Ag3Cl4F (Cc) by r2SCAN+rVV10 => net magnetic moment 0.00 μB per formula unit
Hf2Pd7Pt6 (P63/mcm) by DFT-r2SCAN => magnetic moment per formula unit 0.00 μB
hexagonal MnTc$_{3}$Re$_{3}$B$_{3}$ (P6$_{3}$mc, #186) by DFT-r2SCAN => magnetic moment per formula unit 0.00 μB
monoclinic In$_{10}$Al$_{2}$Fe$_{9}$ (C2, #5) by HSE03 (remark: another spin order may be lower) => magnetic moment 22.44 μB/formula unit